With DFT-HSE06, we obtain for a random alloy of ZnTa0.5Sb1.5O6 (space group P42/mnm) a computed fundamental gap including spin–orbit effects of 3.40 eV and a computed band gap bowing parameter of -1.06 eV.

Calculations on IrTi3Zr2 (space group R-3m, rhombohedral) with DFT-r2SCAN yield a computed fundamental gap including spin–orbit effects of 0.00 eV.

With DFT-r2SCAN, we obtain for Y4IrGa3 (space group Pmm2) a computed fundamental gap including spin–orbit effects of 0.00 eV.

With DFT-HSE06, we obtain for Mo2TiTe6 (space group C2/m, monoclinic) a computed fundamental gap including spin–orbit effects of 0.00 eV.

Calculations on ScNiRuSn (space group F-43m) with DFT-r2SCAN yield a computed fundamental gap including spin–orbit effects of 0.00 eV.

Calculations on AuPt8 (space group Immm, orthorhombic) with DFT-r2SCAN yield a computed fundamental gap including spin–orbit effects of 0.00 eV.

With DFT-r2SCAN, we obtain for HfMg2Sc5 (space group I4/mmm, tetragonal) a computed fundamental gap including spin–orbit effects of 0.00 eV.

With r2SCAN+rVV10, we obtain for BiAg2Sr2Sb (space group P-6m2, hexagonal) a computed fundamental gap including spin–orbit effects of 0.00 eV.